r2SCAN+U gives V4O5F7 (P1) an average volume per atom of 12.3 Å^3/atom.
r2SCAN gives La2Pt4Ga3As (P-4m2, no. 115) an average volume per atom of 19.6 Å^3/atom.